lanthanum dialuminide (#74) was studied in DFT-r2SCAN, where its unscreened plasma energy of free electrons equals 2.81 eV, its least unscreened plasma energy over polarisations equals 2.64 eV, its lowest plasmon equals 12.85 eV, its sunlight absorbed by an opaque piece equals 42 %, its daylight through a 10 nm film equals 17 % and its width of hyperbolic range equals 0.00 eV.
Y<sub>3</sub>CoGa<sub>3</sub> (#12) was studied in DFT-r2SCAN, where its hydrostatic bulk modulus equals 74.3 GPa.
Within SevenNet-l3i5 (machine-learned potential), silver copper selenide (#194) is found to have an energy of formation of 0.0 eV per atom.
Within r2SCAN with spin–orbit coupling, VFePt<sub>6</sub> (#123) is found to have a magnetic anisotropy constant of 4.38 MJ/m³, a magnetic anisotropy energy of 1.6 meV per magnetic atom, a magnetic hardness parameter of 3.83, a bound on the energy product of 75 kJ/m³ and a spin magnetisation of 0.61 T.
Cm<sub>2</sub>AuP<sub>2</sub>O (#12) was studied in DFT-r2SCAN, where its states at the Fermi level per eV per atom of its element (Cm 6d) equals 0.045, its states at the Fermi level per eV per atom of its element (Cm 5f) equals 0.011, its states at the Fermi level per eV per atom of its element (Au 5d) equals 0.010, its states at the Fermi level per eV per atom of its element (P 3p) equals 0.021 and its states at the Fermi level per eV per atom of its element (O 2p) equals 0.002.
Within DFT-r2SCAN, an indium–arsenic divacancy (V<sub>In</sub>–V<sub>As</sub>) in CuAu-I ordered InGaAs<sub>2</sub> (chemically ordered alloy) (remark: v_In can rearrange into a lower defect) is found to have a binding energy (positive if they attract) (v_As(+1) + v_In(-1) → v_As–v_In(0)) of 1.33 eV.
Experiment gives Mg2SiO4 (forsterite) a bulk modulus of 129 GPa (298 K, adiabatic, polycrystalline average). Within DFT-r2SCAN, dimagnesium silicate (#70) is found to have a gap slope with pressure of 37.0 meV/GPa, a computed gap slope with log volume of -4.83 eV, a computed least direct gap slope with log volume of -4.97 eV and a hydrostatic bulk modulus of 130 GPa.
Within r2SCAN+rVV10, Sr<sub>5</sub>Sn<sub>2</sub>Bi<sub>2</sub> (#64) is found to have a states at the Fermi level of 0.18 per eV per atom.
Cd<sub>2</sub>Sn<sub>2</sub>AsP<sub>3</sub> (#5) was studied in derived from AMSET without the carriers' screening of phonons (r2SCAN's bands fitted to HSE06's, with spin-orbit coupling), and from the phonons' Boltzmann equation (r2SCAN+rVV10), where its peak figure of merit with holes at 300 K for the calculated lattice equals 0.0393.
Li<sub>2</sub>BaThBr<sub>8</sub> (#10) was studied in r2SCAN+rVV10, where its field gradient Vzz (Li) equals -0.037 ×10²¹ V/m², its field gradient's asymmetry (Li) equals 0.99, its quadrupole coupling size (Li) equals 0.035 MHz, its highest NQR line (Li) equals 0.020 MHz, its field gradient Vzz (Ba) equals 8.54 ×10²¹ V/m² and its field gradient's asymmetry (Ba) equals 0.87.
Within r2SCAN with spin–orbit coupling, holes in Ag<sub>2</sub>HgGeTe<sub>3</sub>S (#8) (remark: The undoped crystal's own electrons and holes change the coefficient by 10 μV/K or more up to 10¹⁹ per cm³ at 600 K and up to 10²⁰ at 900 K, and the second set's often at heavier doping and lower temperature too. Those values, of which some even have their sign reversed, hang on the gap, and on giving electrons and holes the same relaxation time. r2SCAN usually makes a gap too narrow. HSE06 gives these bands a gap of 0.62 eV) is found to have a highest power factor over relaxation time (300 K) of 8.9 ×10¹⁰ W/(m K² s), a highest power factor over relaxation time (600 K) of 27 ×10¹⁰ W/(m K² s) and a highest power factor over relaxation time (900 K) of 45 ×10¹⁰ W/(m K² s).
Within DFT-r2SCAN, NiRh<sub>2</sub> (#71) is found to have a reflectance (450 nm) of 71 %, a reflectance (550 nm) of 76 %, a reflectance (633 nm) of 78 % and a reflectance (650 nm) of 78 %.